When TiMnFeAl(110) surface in F-43m (6.2 Å film) is calculated with PBEsol+DMFT, the largest lasting moment of a d shell in the paramagnet is 2.824 μB and the largest instantaneous moment of a d shell is 3.148 μB.

We ran PBEsol+DMFT on PtCoNi in P3m1 and found that its largest lasting moment of a d shell in the paramagnet is 1.412 μB, its largest instantaneous moment of a d shell is 1.828 μB and its mass enhancement of the quasiparticles is 2.889.

We ran PBEsol+DMFT on Ti2Co3Ir3 in R-3m (1 + 1 superlattice) and found that its largest lasting moment of a d shell in the paramagnet is 0.400 μB, its largest instantaneous moment of a d shell is 1.584 μB and its mass enhancement of the quasiparticles is 1.446.

When BaRuV2O8 in P-3m1 is calculated with PBEsol+DMFT, the largest lasting moment of a d shell in the paramagnet is 1.607 μB and the largest instantaneous moment of a d shell is 2.015 μB.

We ran PBEsol+DMFT on LuScMn2Fe2C4 in C2 and found that its largest lasting moment of a d shell in the paramagnet is 0.241 μB, its largest instantaneous moment of a d shell is 1.859 μB and its mass enhancement of the quasiparticles is 1.237.

When CaNi4O8 in R-3m (+1% biaxial strain in the (0001) plane) is calculated with PBEsol+DMFT, the largest lasting moment of a d shell in the paramagnet is 1.777 μB and the largest instantaneous moment of a d shell is 1.844 μB.

When PdNi4In in P-6m2 is calculated with PBEsol+DMFT, the largest lasting moment of a d shell in the paramagnet is 0.324 μB, the largest instantaneous moment of a d shell is 1.022 μB and the mass enhancement of the quasiparticles is 2.173.

When a slab cut parallel to the (100) plane of Pt4In (about 9 Å thick ({310} on the underlying cubic axes), with Ni for the outermost Pt) is calculated with PBEsol+DMFT, the largest lasting moment of a d shell in the paramagnet is 0.769 μB and the largest instantaneous moment of a d shell is 1.052 μB.

We ran PBEsol+DMFT on La2TiZnAs2O2 in P-4m2 and found that its largest lasting moment of a d shell in the paramagnet is 0.487 μB, its largest instantaneous moment of a d shell is 1.696 μB and its mass enhancement of the quasiparticles is 1.350.

We ran PBEsol+DMFT on a sulfur-on-bromine substitution (next to 2 Mg and 1 Ni) in Mg2NiBr6 in C2/m (1 in 18) and found that its largest lasting moment of a d shell in the paramagnet is 1.874 μB and its largest instantaneous moment of a d shell is 1.909 μB.

We ran PBEsol+DMFT on Cr2HfZrTa2C6 in Pmn21 (2 + 2 superlattice) (remark: not the ground state) and found that its largest lasting moment of a d shell in the paramagnet is 1.699 μB and its largest instantaneous moment of a d shell is 2.432 μB.